Calculations on a neutral H interstitial in TaNbC2 [P-1] (32-atom cell, from the pure elements) with PET-MAD-S 1.6 (machine-learned potential) yield an E_f of 1.67 eV.

With r2SCAN+U, we obtain for monoclinic Mg3O16V8Zn [C2] a ratio of bulk modulus to shear modulus of 2.52, a speed of sound (longitudinal) of 7.84 km s⁻¹, a shear wave velocity of 3.99 km s⁻¹, a vm of 4.47 km s⁻¹, a θD of 605 K and a minimal lattice thermal conductivity (k_min) of 1.8 W m⁻¹ K⁻¹.

With PET-OMat-S (machine-learned potential), we obtain for triclinic Cd2HgS5TeZn3 [P1] a formation energy per atom of -0.59 eV/atom.

With r2SCAN meta-GGA, we obtain for tetragonal Fe4GaIr2Si [P-4m2] a magnetization M of 1.36 μB per atom.